{"formula": "Mg2NaRbAs2", "sg": "P4mm", "xc": "SG4", "conventional cell volume (6 atoms) [Å³]": 158.6}
{"formula": "Cr3Si", "sg": "Pm-3n", "xc": "B3LYP", "volume of the conventional unit cell (8 atoms) [Å³]": 118.4}
{"formula": "PtFe", "sg": "R-3m", "xc": "MEAM (force field)", "volume of the conventional unit cell (hexagonal axes) [Å³]": 81.03, "number of formula units Z": 3, "volume per atom [Å³]": 13.50}
{"formula": "Sr2HfS4", "sg": "I4/mmm", "xc": "AM05", "cell volume V (Z = 2) [Å³]": 355.7}
{"formula": "AgYOS", "sg": "I-4m2", "xc": "SevenNet-0 (machine-learned potential)", "unit cell volume [Å³]": 291.1, "number of formula units Z": 4}
{"formula": "SiGe", "sg": "Cm", "xc": "PET-OMAD-S (machine-learned potential)", "unit-cell volume [Å³]": 254.9, "number of formula units Z": 6}
{"formula": "Ta6Ti3ZrSi8", "sg": "P1", "xc": "DFT-r2SCAN", "unit cell volume [Å³]": 284.8, "number of atoms in the cell": 18}
{"formula": "Mg2Pt3AlGe3", "sg": "I-4m2", "xc": "DFT-r2SCAN", "unit-cell volume [Å³]": 324.7, "number of atoms in the cell": 18}